DFT results

At the r2SCAN meta-GGA level, Mg2Hf3Zn2 (Cmmm) shows a field gradient Vzz (Mg) of -0.42 ×10²¹ V/m², a field gradient's asymmetry (Mg) of 0.11, a quadrupole coupling size (Mg) of 2.00 MHz, a highest NQR line (Mg) of 0.598 MHz, a field gradient Vzz (Zn) of -1.51 ×10²¹ V/m² and a field gradient's asymmetry (Zn) of 0.18.

According to r2SCAN meta-GGA, CaY2In9 (P4/mmm) has a field gradient Vzz (Ca) of 0.38 ×10²¹ V/m², a field gradient's asymmetry (Ca) of 0.00, a quadrupole coupling size (Ca) of 0.377 MHz, a highest NQR line (Ca) of 0.081 MHz, a field gradient Vzz (Y) of -0.58 ×10²¹ V/m² and a field gradient's asymmetry (Y) of 0.00.

At the r2SCAN meta-GGA level, RhPt3Zn4 (P4/mmm) shows a field gradient Vzz (Zn) of -0.26 ×10²¹ V/m², a field gradient's asymmetry (Zn) of 0.38, a quadrupole coupling size (Zn) of 0.773 MHz and a highest NQR line (Zn) of 0.226 MHz.

According to r2SCAN meta-GGA, BaIn4Sn2 (Cmmm) has a field gradient Vzz (Ba) of 3.81 ×10²¹ V/m², a field gradient's asymmetry (Ba) of 0.63, a quadrupole coupling size (Ba) of 21.7 MHz, a highest NQR line (Ba) of 11.6 MHz, a field gradient Vzz (Sn) of 5.48 ×10²¹ V/m² and a field gradient's asymmetry (Sn) of 0.59.

At the r2SCAN+U level, chromium(II) phosphate (P-1) shows a field gradient Vzz (P) of -2.89 ×10²¹ V/m² and a field gradient's asymmetry (P) of 0.44.

At the r2SCAN meta-GGA level, SrAuInGa2 (Imm2) shows a field gradient Vzz (Sr) of 4.11 ×10²¹ V/m², a field gradient's asymmetry (Sr) of 0.05, a quadrupole coupling size (Sr) of 30.3 MHz, a highest NQR line (Sr) of 5.06 MHz, a field gradient Vzz (In) of -8.94 ×10²¹ V/m² and a field gradient's asymmetry (In) of 0.10.

At the r2SCAN+rVV10 level, Cs2CrRhS4 (C2/c) shows a field gradient Vzz (Cs) of 5.37 ×10²¹ V/m², a field gradient's asymmetry (Cs) of 0.43, a quadrupole coupling size (Cs) of 0.445 MHz, a highest NQR line (Cs) of 0.094 MHz, a field gradient Vzz (Cr) of 5.51 ×10²¹ V/m² and a field gradient's asymmetry (Cr) of 0.69.

At the r2SCAN meta-GGA level, Ca2Ir3PdGe4 (P-4m2) shows a field gradient Vzz (Ca) of 1.39 ×10²¹ V/m², a field gradient's asymmetry (Ca) of 0.31, a quadrupole coupling size (Ca) of 1.37 MHz, a highest NQR line (Ca) of 0.290 MHz, a field gradient Vzz (Pd) of 6.17 ×10²¹ V/m² and a field gradient's asymmetry (Pd) of 0.00.

At the r2SCAN+rVV10 level, Pt3P2S8 (P-3m1) shows a field gradient Vzz (P) of -6.22 ×10²¹ V/m² and a field gradient's asymmetry (P) of 0.00.

According to r2SCAN meta-GGA, WPd4Pt4 (I4/mmm) has a field gradient Vzz (W) of -7.37 ×10²¹ V/m², a field gradient's asymmetry (W) of 0.00, a field gradient Vzz (Pd) of 4.80 ×10²¹ V/m², a field gradient's asymmetry (Pd) of 0.38, a quadrupole coupling size (Pd) of 76.6 MHz and a highest NQR line (Pd) of 22.4 MHz.

According to r2SCAN+U, NaPuCl6 (Fm-3m) has a field gradient Vzz (Na) of 0.00 ×10²¹ V/m², a field gradient Vzz (Cl) of 11.0 ×10²¹ V/m², a field gradient's asymmetry (Cl) of 0.00, a quadrupole coupling size (Cl) of 21.7 MHz and a highest NQR line (Cl) of 10.8 MHz.

According to r2SCAN+rVV10, NaTlBeF4 (P21/m) has a field gradient Vzz (Be) of 0.118 ×10²¹ V/m², a field gradient's asymmetry (Be) of 0.60, a quadrupole coupling size (Be) of 0.152 MHz and a highest NQR line (Be) of 0.080 MHz.

At the r2SCAN meta-GGA level, Rh2InSi2 (I4/mmm) shows a field gradient Vzz (Rh) of -5.93 ×10²¹ V/m², a field gradient's asymmetry (Rh) of 0.00, a field gradient Vzz (In) of 6.84 ×10²¹ V/m², a field gradient's asymmetry (In) of 0.00, a quadrupole coupling size (In) of 128 MHz and a highest NQR line (In) of 21.3 MHz.

According to r2SCAN meta-GGA, SrScIn (P4/nmm) has a field gradient Vzz (Sr) of 0.66 ×10²¹ V/m², a field gradient's asymmetry (Sr) of 0.00, a quadrupole coupling size (Sr) of 4.90 MHz, a highest NQR line (Sr) of 0.817 MHz, a field gradient Vzz (Sc) of 2.38 ×10²¹ V/m² and a field gradient's asymmetry (Sc) of 0.00.

At the r2SCAN meta-GGA level, NaTl2GdF6 (I4/m) shows a field gradient Vzz (Na) of 0.081 ×10²¹ V/m², a field gradient's asymmetry (Na) of 0.00, a quadrupole coupling size (Na) of 0.204 MHz, a highest NQR line (Na) of 0.102 MHz, a field gradient Vzz (Tl) of -5.87 ×10²¹ V/m² and a field gradient's asymmetry (Tl) of 0.00.

According to r2SCAN meta-GGA, Ti6Ta2Mo (P-3) has a field gradient Vzz (Ti) of 2.44 ×10²¹ V/m², a field gradient's asymmetry (Ti) of 0.76, a quadrupole coupling size (Ti) of 14.6 MHz, a highest NQR line (Ti) of 2.93 MHz, a field gradient Vzz (Ta) of -12.0 ×10²¹ V/m² and a field gradient's asymmetry (Ta) of 0.00.